Computed values

[r2SCAN] CrCo2Ni9 (P4/mmm): conventional cell volume = 129.5 Å³, number of atoms in the cell = 12, volume per atom = 10.79 Å³
[PBEsol] BaCa2Sc4O9 (R-3m): conventional cell volume (hexagonal axes) = 655.8 Å³, number of atoms in the cell = 48, volume per atom = 13.66 Å³
[r2SCAN] barium titanium lead oxide Ba2TiPbO6 (P4/mmm, No. 123): conventional cell volume = 142.5 Å³, number of atoms in the cell = 10
[r²SCAN+rVV10] strontium zinc tin selenide SrZnSnSe4 (Ama2, No. 40): conventional cell volume = 776.7 Å³, number of atoms in the cell = 28